First-principles data

| Formula | Symmetry | Theory | Volume of the unit cell [Å³] | Number of atoms in the cell |
|---|---|---|---|---|
| Bi₂Te₂Se | P2₁/m | PET-MAD-S 1.6 (machine-learned potential) | 339.1 | 10 |
| LiAlO2 | P41212 | rVV10 | 170.9 | 16 |